{"compound": "As4Se4", "space_group": "P21/c", "method": "r²SCAN+rVV10", "unit cell volume [Å³]": 860.5, "number of atoms in the cell": 32}
{"compound": "Sc3Pt7Si4", "space_group": "C2/m", "method": "r2SCAN", "unit cell volume [Å³]": 444.6, "number of formula units Z": 2, "volume per atom [Å³]": 15.88}
{"compound": "SnV(BO3)2", "space_group": "R-3", "method": "r2SCAN", "unit cell volume (hexagonal axes) [Å³]": 295.5, "number of atoms in the cell": 30, "volume per atom [Å³]": 9.850}
{"compound": "PdPtSi2", "space_group": "Pmn21", "method": "r²SCAN+rVV10+SOC", "unit cell volume (Z = 2) [Å³]": 118.2}
{"compound": "Hf2ZrCo", "space_group": "Cmc21", "method": "SevenNet-l3i5 (machine-learned potential)", "unit cell volume [Å³]": 311.5, "number of formula units Z": 4}
{"compound": "SrGa2", "space_group": "P6/mmm", "method": "r2SCAN", "unit cell volume (3 atoms) [Å³]": 77.01}
{"compound": "Cr3Mo3Si2", "space_group": "R-3", "method": "BLYP", "unit cell volume (hexagonal axes, 48 atoms) [Å³]": 658.7, "volume per atom [Å³]": 13.72}
{"compound": "MoSeS", "space_group": "P-3m1", "method": "r²SCAN+rVV10", "unit cell volume [Å³]": 232.1, "number of atoms in the cell": 12}
{"compound": "Ga6PSb3As2", "space_group": "C2", "method": "r2SCAN", "unit cell volume [Å³]": 605.6, "number of formula units Z": 2}
{"compound": "WTeCl4", "space_group": "P-1", "method": "PET-OMAD-S+D3(BJ) (machine-learned potential)", "unit cell volume (12 atoms) [Å³]": 291.1}
{"compound": "PbCdSSe", "space_group": "R3m", "method": "PET-MAD-S 1.6 (machine-learned potential)", "unit cell volume (hexagonal axes) [Å³]": 347.5, "number of formula units Z": 3, "volume per atom [Å³]": 28.96}
{"compound": "Y2In", "space_group": "P63/mmc", "method": "r2SCAN", "unit cell volume (6 atoms) [Å³]": 170.6}
{"compound": "ZnNi5", "space_group": "Cmmm", "method": "PET-OMat-S (machine-learned potential)", "unit cell volume (12 atoms) [Å³]": 133.6}
{"compound": "Ba3InAs3", "space_group": "Pnma", "method": "r²SCAN+rVV10", "unit cell volume [Å³]": 931.8, "number of atoms in the cell": 28}
{"compound": "Gd2ZnGeO6", "space_group": "P21/c", "method": "r2SCAN", "unit cell volume [Å³]": 226.8, "number of atoms in the cell": 20}
{"compound": "BeSe", "space_group": "P63mc", "method": "r²SCAN+rVV10", "unit cell volume (Z = 4) [Å³]": 136.5, "volume per atom [Å³]": 17.06}
{"compound": "CoAuSe4", "space_group": "P21/c", "method": "PBE", "unit cell volume [Å³]": 236.2, "number of formula units Z": 2}
{"compound": "Y5Zn", "space_group": "P4/mmm", "method": "r²SCAN+rVV10", "unit cell volume (Z = 1) [Å³]": 177.0}
{"compound": "1T-ZrS2", "method": "revTPSS", "remark": "it relaxed far from the starting structure", "unit cell volume [Å³]": 87.93, "number of formula units Z": 1}
{"compound": "ScNiSi2", "space_group": "Cmcm", "method": "r2SCAN", "unit cell volume [Å³]": 235.7, "number of formula units Z": 4, "volume per atom [Å³]": 14.73}
{"compound": "BaMg2SbBi", "space_group": "Cm", "method": "PET-OMat-S (machine-learned potential)", "unit cell volume (Z = 2) [Å³]": 341.3}
{"compound": "Cu2RhCoAl4", "space_group": "P4/mmm", "method": "PBE", "unit cell volume (8 atoms) [Å³]": 103.4}
{"compound": "CsIn3Te4", "space_group": "C2/c", "method": "HSEsol", "unit cell volume (64 atoms) [Å³]": 2590}
{"compound": "CaLuAg2", "space_group": "Fm-3m", "method": "r2SCAN", "unit cell volume [Å³]": 370.6, "number of atoms in the cell": 16}